Q: What does r²SCAN+SOC give for Nb2MnPt3 (Cmmm)?
A: The orbital magnetic moment of niobium with spins along c is -0.008 Bohr magnetons.